Q: What does r²SCAN+SOC give for ErWC₂ (Pnma, #62) (remark: The undoped crystal's own electrons and holes change the coefficient by 10 μV/K or more up to 10²¹ per cm³ at 300 K, up to 10²¹ at 600 K and up to 10²¹ at 900 K, and the second set's often at heavier doping and lower temperature too. Those values, of which some even have their sign reversed, hang on the overlap, and on giving electrons and holes the same relaxation time. r2SCAN can close a real gap)?
A: The σ_cc/τ at zero doping and T = 300 K is 190 ×10¹⁸ per Ω m s, the σ_cc/τ at zero doping and T = 600 K is 190 ×10¹⁸ per Ω m s and the σ_cc/τ at zero doping and T = 900 K is 180 ×10¹⁸ per Ω m s.

Task: estimate the r²SCAN+SOC result for CuHg₂GaTe₄ (I4̄2m, #121) (remark: The undoped crystal's own electrons and holes change the coefficient by 10 μV/K or more up to 10¹⁹ per cm³ at 300 K, up to 10¹⁹ at 600 K and up to 10²⁰ at 900 K, and the second set's often at heavier doping and lower temperature too. Those values, of which some even have their sign reversed, hang on the gap, and on giving electrons and holes the same relaxation time. r2SCAN usually makes a gap too narrow).
Answer: a-axis electrical conductivity per relaxation time σ/τ of the undoped material at 300 K 0.38 ×10¹⁸ per Ω m s, a-axis electrical conductivity per relaxation time σ/τ of the undoped material at 600 K 1.2 ×10¹⁸ per Ω m s, a-axis electrical conductivity per relaxation time σ/τ of the undoped material at 900 K 2.2 ×10¹⁸ per Ω m s, σ_cc/τ at zero doping and T = 300 K 0.23 ×10¹⁸ per Ω m s, σ_cc/τ at zero doping and T = 600 K 0.83 ×10¹⁸ per Ω m s and σ_cc/τ at zero doping and T = 900 K 1.7 ×10¹⁸ per Ω m s

Task: estimate the r²SCAN+SOC result for Cu2CdGeTe2Se2 (C2) (remark: The undoped crystal's own electrons and holes change the coefficient by 10 μV/K or more up to 10¹⁸ per cm³ at 300 K, up to 10¹⁹ at 600 K and up to 10²⁰ at 900 K, and the second set's often at heavier doping and lower temperature too. Those values, of which some even have their sign reversed, hang on the gap, and on giving electrons and holes the same relaxation time. r2SCAN usually makes a gap too narrow. HSE06 gives these bands a gap of 0.69 eV).
Answer: undoped σ/τ along the least conducting axis at 300 K 0.053 ×10¹⁸ per Ω m s, undoped σ/τ along the least conducting axis at 600 K 0.53 ×10¹⁸ per Ω m s and undoped σ/τ along the least conducting axis at 900 K 1.7 ×10¹⁸ per Ω m s

Q: What does r²SCAN+SOC give for Sn₂SeS₃ (Cm, #8) (remark: The undoped crystal's own electrons and holes change the coefficient by 10 μV/K or more up to 10¹⁸ per cm³ at 900 K, and the second set's often at heavier doping and lower temperature too. Those values hang on the gap, and on giving electrons and holes the same relaxation time. r2SCAN usually makes a gap too narrow. HSE06 gives these bands a gap of 1.79 eV)?
A: The intrinsic electrical conductivity in the most conductive direction divided by the relaxation time at 900 K is 0.0074 ×10¹⁸ per Ω m s, the σ/τ (no doping, second principal direction, T = 900 K) is 0.0053 ×10¹⁸ per Ω m s and the undoped σ/τ along the least conducting axis at 900 K is 0.0019 ×10¹⁸ per Ω m s.

Task: estimate the r²SCAN+SOC result for Cd2P3Cl (C2/c).
Answer: undoped electrical conductivity over relaxation time at 900 K 0.00075 ×10¹⁸ per Ω m s

Task: estimate the HSE06+SOC result for Sc4SeS5 (C2/m).
Answer: intrinsic electrical conductivity in the most conductive direction divided by the relaxation time at 600 K 0.0010 ×10¹⁸ per Ω m s, intrinsic electrical conductivity in the most conductive direction divided by the relaxation time at 900 K 0.041 ×10¹⁸ per Ω m s, σ/τ (no doping, second principal direction, T = 600 K) 0.00098 ×10¹⁸ per Ω m s, σ/τ (no doping, second principal direction, T = 900 K) 0.039 ×10¹⁸ per Ω m s, undoped σ/τ along the least conducting axis at 600 K 0.00020 ×10¹⁸ per Ω m s and undoped σ/τ along the least conducting axis at 900 K 0.0071 ×10¹⁸ per Ω m s

Q: What does HSE06+SOC give for BaMg₂Si₂ (I4/mmm, #139)?
A: The a-axis electrical conductivity per relaxation time σ/τ of the undoped material at 300 K is 88 ×10¹⁸ per Ω m s, the a-axis electrical conductivity per relaxation time σ/τ of the undoped material at 600 K is 91 ×10¹⁸ per Ω m s, the a-axis electrical conductivity per relaxation time σ/τ of the undoped material at 900 K is 95 ×10¹⁸ per Ω m s, the σ_cc/τ at zero doping and T = 300 K is 51 ×10¹⁸ per Ω m s, the σ_cc/τ at zero doping and T = 600 K is 54 ×10¹⁸ per Ω m s and the σ_cc/τ at zero doping and T = 900 K is 61 ×10¹⁸ per Ω m s.

Task: estimate the HSE06+SOC result for marcasite-type RuSb2 (Pnnm).
Answer: σ_cc/τ at zero doping and T = 300 K 0.00011 ×10¹⁸ per Ω m s, σ_cc/τ at zero doping and T = 600 K 0.049 ×10¹⁸ per Ω m s and σ_cc/τ at zero doping and T = 900 K 0.55 ×10¹⁸ per Ω m s

Task: estimate the r²SCAN+SOC result for Ru2Si3 (Pbcn) (remark: The undoped crystal's own electrons and holes change the coefficient by 10 μV/K or more up to 10¹⁸ per cm³ at 900 K, and the second set's often at heavier doping and lower temperature too. Those values hang on the gap, and on giving electrons and holes the same relaxation time. HSE06 gives these bands a gap of 1.08 eV).
Answer: a-axis electrical conductivity per relaxation time σ/τ of the undoped material at 600 K 0.0050 ×10¹⁸ per Ω m s, a-axis electrical conductivity per relaxation time σ/τ of the undoped material at 900 K 0.067 ×10¹⁸ per Ω m s, ratio of b-axis electrical conductivity to relaxation time at 600 K without doping 0.014 ×10¹⁸ per Ω m s, ratio of b-axis electrical conductivity to relaxation time at 900 K without doping 0.19 ×10¹⁸ per Ω m s, σ_cc/τ at zero doping and T = 600 K 0.0094 ×10¹⁸ per Ω m s and σ_cc/τ at zero doping and T = 900 K 0.14 ×10¹⁸ per Ω m s

Q: What does r²SCAN+SOC give for CuInHfS4 (Imma) (remark: The undoped crystal's own electrons and holes change the coefficient by 10 μV/K or more up to 10¹⁸ per cm³ at 600 K and up to 10¹⁹ at 900 K, and the second set's often at heavier doping and lower temperature too. Those values, of which some even have their sign reversed, hang on the gap, and on giving electrons and holes the same relaxation time. r2SCAN usually makes a gap too narrow. HSE06 gives these bands a gap of 1.29 eV)?
A: The undoped electrical conductivity over relaxation time at 300 K is 4e-05 ×10¹⁸ per Ω m s, the undoped electrical conductivity over relaxation time at 600 K is 0.027 ×10¹⁸ per Ω m s and the undoped electrical conductivity over relaxation time at 900 K is 0.31 ×10¹⁸ per Ω m s.

Task: estimate the HSE06+SOC result for In₂Se₃ (indium(III) selenide) (P3̄m1, #164).
Answer: a-axis electrical conductivity per relaxation time σ/τ of the undoped material at 600 K 0.064 ×10¹⁸ per Ω m s, a-axis electrical conductivity per relaxation time σ/τ of the undoped material at 900 K 0.77 ×10¹⁸ per Ω m s, σ_cc/τ at zero doping and T = 600 K 0.068 ×10¹⁸ per Ω m s and σ_cc/τ at zero doping and T = 900 K 0.75 ×10¹⁸ per Ω m s

Task: estimate the HSE06+SOC result for BaAuTeF (P4/nmm, #129).
Answer: a-axis electrical conductivity per relaxation time σ/τ of the undoped material at 900 K 0.0024 ×10¹⁸ per Ω m s and σ_cc/τ at zero doping and T = 900 K 0.00017 ×10¹⁸ per Ω m s

Q: What does r²SCAN+SOC give for ScRuP (P6̄2m, #189) (remark: The undoped crystal's own electrons and holes change the coefficient by 10 μV/K or more up to 10²¹ per cm³ at 300 K, up to 10²¹ at 600 K and up to 10²¹ at 900 K, and the second set's often at heavier doping and lower temperature too. Those values, of which some even have their sign reversed, hang on the overlap, and on giving electrons and holes the same relaxation time. r2SCAN can close a real gap. HSE06 gives these bands no gap)?
A: The undoped electrical conductivity over relaxation time at 300 K is 340 ×10¹⁸ per Ω m s, the undoped electrical conductivity over relaxation time at 600 K is 340 ×10¹⁸ per Ω m s and the undoped electrical conductivity over relaxation time at 900 K is 340 ×10¹⁸ per Ω m s.

Q: What does HSE06+SOC give for ScSe₂ (C2/m, #12)?
A: The undoped electrical conductivity over relaxation time at 600 K is 0.0012 ×10¹⁸ per Ω m s and the undoped electrical conductivity over relaxation time at 900 K is 0.036 ×10¹⁸ per Ω m s.

Q: What does r²SCAN+SOC give for Y₂ScIn₃Se₆ (C2/m, #12) (remark: The undoped crystal's own electrons and holes change the coefficient by 10 μV/K or more up to 10¹⁸ per cm³ at 900 K, and the second set's often at heavier doping and lower temperature too. Those values hang on the gap, and on giving electrons and holes the same relaxation time. r2SCAN usually makes a gap too narrow. HSE06 gives these bands a gap of 0.95 eV)?
A: The intrinsic electrical conductivity in the most conductive direction divided by the relaxation time at 600 K is 0.025 ×10¹⁸ per Ω m s, the intrinsic electrical conductivity in the most conductive direction divided by the relaxation time at 900 K is 0.36 ×10¹⁸ per Ω m s, the σ/τ (no doping, second principal direction, T = 600 K) is 0.013 ×10¹⁸ per Ω m s, the σ/τ (no doping, second principal direction, T = 900 K) is 0.18 ×10¹⁸ per Ω m s, the undoped σ/τ along the least conducting axis at 600 K is 0.012 ×10¹⁸ per Ω m s and the undoped σ/τ along the least conducting axis at 900 K is 0.18 ×10¹⁸ per Ω m s.

Q: What does HSE06+SOC give for clinosafflorite (cobalt diarsenide)?
A: The undoped σ/τ along the least conducting axis at 300 K is 0.0059 ×10¹⁸ per Ω m s, the undoped σ/τ along the least conducting axis at 600 K is 0.34 ×10¹⁸ per Ω m s and the undoped σ/τ along the least conducting axis at 900 K is 1.8 ×10¹⁸ per Ω m s.

Task: estimate the HSE06+SOC result for HfAuGa (P-6m2).
Answer: a-axis electrical conductivity per relaxation time σ/τ of the undoped material at 300 K 130 ×10¹⁸ per Ω m s, a-axis electrical conductivity per relaxation time σ/τ of the undoped material at 600 K 130 ×10¹⁸ per Ω m s, a-axis electrical conductivity per relaxation time σ/τ of the undoped material at 900 K 130 ×10¹⁸ per Ω m s, σ_cc/τ at zero doping and T = 300 K 82 ×10¹⁸ per Ω m s, σ_cc/τ at zero doping and T = 600 K 83 ×10¹⁸ per Ω m s and σ_cc/τ at zero doping and T = 900 K 86 ×10¹⁸ per Ω m s

Q: What does r²SCAN+SOC give for Ba₂LaZn₂TaO₈ (P4/mmm, #123) (remark: The undoped crystal's own electrons and holes change the coefficient by 10 μV/K or more up to 10¹⁸ per cm³ at 300 K, up to 10¹⁹ at 600 K and up to 10²⁰ at 900 K, and the second set's often at heavier doping and lower temperature too. Those values, of which some even have their sign reversed, hang on the gap, and on giving electrons and holes the same relaxation time. r2SCAN usually makes a gap too narrow. HSE06 gives these bands a gap of 1.27 eV)?
A: The a-axis electrical conductivity per relaxation time σ/τ of the undoped material at 300 K is 0.037 ×10¹⁸ per Ω m s, the a-axis electrical conductivity per relaxation time σ/τ of the undoped material at 600 K is 0.93 ×10¹⁸ per Ω m s and the a-axis electrical conductivity per relaxation time σ/τ of the undoped material at 900 K is 3.2 ×10¹⁸ per Ω m s.

Task: estimate the r²SCAN+SOC result for BaCu2SiTe4 (I222) (remark: The undoped crystal's own electrons and holes change the coefficient by 10 μV/K or more up to 10¹⁹ per cm³ at 300 K, up to 10¹⁹ at 600 K and up to 10²⁰ at 900 K, and the second set's often at heavier doping and lower temperature too. Those values, of which some even have their sign reversed, hang on the gap, and on giving electrons and holes the same relaxation time. r2SCAN usually makes a gap too narrow. HSE06 gives these bands a gap of 0.59 eV).
Answer: σ_cc/τ at zero doping and T = 300 K 0.21 ×10¹⁸ per Ω m s, σ_cc/τ at zero doping and T = 600 K 1.2 ×10¹⁸ per Ω m s and σ_cc/τ at zero doping and T = 900 K 2.6 ×10¹⁸ per Ω m s

Q: What does r²SCAN+SOC give for As₂Te₂S (P1̄, #2) (remark: The undoped crystal's own electrons and holes change the coefficient by 10 μV/K or more up to 10¹⁹ per cm³ at 600 K and up to 10²⁰ at 900 K, and the second set's often at heavier doping and lower temperature too. Those values, of which some even have their sign reversed, hang on the gap, and on giving electrons and holes the same relaxation time. r2SCAN usually makes a gap too narrow. HSE06 gives these bands a gap of 0.74 eV)?
A: The undoped electrical conductivity over relaxation time at 300 K is 0.00063 ×10¹⁸ per Ω m s, the undoped electrical conductivity over relaxation time at 600 K is 0.12 ×10¹⁸ per Ω m s and the undoped electrical conductivity over relaxation time at 900 K is 0.91 ×10¹⁸ per Ω m s.

Task: estimate the r²SCAN+SOC result for Sr₂Cu₂ZnO₂S₂ (I4/mmm, #139).
Answer: undoped electrical conductivity over relaxation time at 900 K 0.0021 ×10¹⁸ per Ω m s

Task: estimate the r²SCAN+SOC result for ScSbSe₃ (P2₁/m, #11) (remark: The undoped crystal's own electrons and holes change the coefficient by 10 μV/K or more up to 10¹⁸ per cm³ at 900 K, and the second set's often at heavier doping and lower temperature too. Those values hang on the gap, and on giving electrons and holes the same relaxation time. r2SCAN usually makes a gap too narrow. HSE06 gives these bands a gap of 1.08 eV).
Answer: undoped electrical conductivity over relaxation time at 600 K 0.0033 ×10¹⁸ per Ω m s and undoped electrical conductivity over relaxation time at 900 K 0.064 ×10¹⁸ per Ω m s

Q: What does r²SCAN+SOC give for BaCu₂Se₂ (I4/mmm, #139) (remark: The undoped crystal's own electrons and holes change the coefficient by 10 μV/K or more up to 10¹⁸ per cm³ at 600 K and up to 10¹⁹ at 900 K, and the second set's often at heavier doping and lower temperature too. Those values, of which some even have their sign reversed, hang on the gap, and on giving electrons and holes the same relaxation time. r2SCAN usually makes a gap too narrow. HSE06 gives these bands a gap of 1.16 eV)?
A: The undoped electrical conductivity over relaxation time at 300 K is 1.1e-05 ×10¹⁸ per Ω m s, the undoped electrical conductivity over relaxation time at 600 K is 0.019 ×10¹⁸ per Ω m s and the undoped electrical conductivity over relaxation time at 900 K is 0.29 ×10¹⁸ per Ω m s.

Q: What does r²SCAN+SOC give for Mg6Ge2Si (Immm) (remark: The undoped crystal's own electrons and holes change the coefficient by 10 μV/K or more up to 10¹⁹ per cm³ at 600 K and up to 10²⁰ at 900 K, and the second set's often at heavier doping and lower temperature too. Those values, of which some even have their sign reversed, hang on the gap, and on giving electrons and holes the same relaxation time. r2SCAN usually makes a gap too narrow. HSE06 gives these bands a gap of 0.47 eV)?
A: The σ_cc/τ at zero doping and T = 300 K is 0.0014 ×10¹⁸ per Ω m s, the σ_cc/τ at zero doping and T = 600 K is 0.19 ×10¹⁸ per Ω m s and the σ_cc/τ at zero doping and T = 900 K is 1.3 ×10¹⁸ per Ω m s.

Task: estimate the r²SCAN+SOC result for CuNbO₃ (P2₁/c, #14) (remark: The undoped crystal's own electrons and holes change the coefficient by 10 μV/K or more up to 10¹⁸ per cm³ at 600 K and up to 10²⁰ at 900 K, and the second set's often at heavier doping and lower temperature too. Those values, of which some even have their sign reversed, hang on the gap, and on giving electrons and holes the same relaxation time. r2SCAN usually makes a gap too narrow. HSE06 gives these bands a gap of 1.80 eV).
Answer: intrinsic electrical conductivity in the most conductive direction divided by the relaxation time at 600 K 0.0071 ×10¹⁸ per Ω m s, intrinsic electrical conductivity in the most conductive direction divided by the relaxation time at 900 K 0.18 ×10¹⁸ per Ω m s, σ/τ (no doping, second principal direction, T = 600 K) 0.0070 ×10¹⁸ per Ω m s, σ/τ (no doping, second principal direction, T = 900 K) 0.17 ×10¹⁸ per Ω m s, undoped σ/τ along the least conducting axis at 600 K 0.0027 ×10¹⁸ per Ω m s and undoped σ/τ along the least conducting axis at 900 K 0.085 ×10¹⁸ per Ω m s

Q: What does HSE06+SOC give for Cd2Si2AsP3 (C2)?
A: The undoped electrical conductivity over relaxation time at 900 K is 3.4e-05 ×10¹⁸ per Ω m s.

Q: What does HSE06+SOC give for LaBiO₂Te (I4mm, #107)?
A: The a-axis electrical conductivity per relaxation time σ/τ of the undoped material at 600 K is 0.00089 ×10¹⁸ per Ω m s, the a-axis electrical conductivity per relaxation time σ/τ of the undoped material at 900 K is 0.040 ×10¹⁸ per Ω m s, the σ_cc/τ at zero doping and T = 600 K is 0.00013 ×10¹⁸ per Ω m s and the σ_cc/τ at zero doping and T = 900 K is 0.0078 ×10¹⁸ per Ω m s.

Task: estimate the r²SCAN+SOC result for beta-K₂Hg₃Ge₂S₈.
Answer: intrinsic electrical conductivity in the most conductive direction divided by the relaxation time at 900 K 0.00010 ×10¹⁸ per Ω m s, σ/τ (no doping, second principal direction, T = 900 K) 7.9e-05 ×10¹⁸ per Ω m s and undoped σ/τ along the least conducting axis at 900 K 4.9e-05 ×10¹⁸ per Ω m s

Q: What does r²SCAN+SOC give for MgZnPtO₄ (Imma, #74)?
A: The a-axis electrical conductivity per relaxation time σ/τ of the undoped material at 900 K is 0.0011 ×10¹⁸ per Ω m s, the ratio of b-axis electrical conductivity to relaxation time at 900 K without doping is 0.00095 ×10¹⁸ per Ω m s and the σ_cc/τ at zero doping and T = 900 K is 0.0011 ×10¹⁸ per Ω m s.

Task: estimate the r²SCAN+SOC result for Ag₂TeSe (Cm, #8) (remark: The undoped crystal's own electrons and holes change the coefficient by 10 μV/K or more up to 10²¹ per cm³ at 300 K, up to 10²¹ at 600 K and up to 10²¹ at 900 K, and the second set's often at heavier doping and lower temperature too. Those values, of which some even have their sign reversed, hang on the overlap, and on giving electrons and holes the same relaxation time. r2SCAN can close a real gap. HSE06 gives these bands no gap).
Answer: intrinsic electrical conductivity in the most conductive direction divided by the relaxation time at 300 K 140 ×10¹⁸ per Ω m s, intrinsic electrical conductivity in the most conductive direction divided by the relaxation time at 600 K 140 ×10¹⁸ per Ω m s, intrinsic electrical conductivity in the most conductive direction divided by the relaxation time at 900 K 150 ×10¹⁸ per Ω m s, σ/τ (no doping, second principal direction, T = 300 K) 71 ×10¹⁸ per Ω m s, σ/τ (no doping, second principal direction, T = 600 K) 71 ×10¹⁸ per Ω m s and σ/τ (no doping, second principal direction, T = 900 K) 72 ×10¹⁸ per Ω m s

Q: What does r²SCAN+SOC give for Sc2O2Se (P63/mmc)?
A: The undoped electrical conductivity over relaxation time at 900 K is 0.0017 ×10¹⁸ per Ω m s.

Task: estimate the r²SCAN+SOC result for La₂CuAlS₅ (Cmc2₁, #36).
Answer: undoped electrical conductivity over relaxation time at 900 K 0.0014 ×10¹⁸ per Ω m s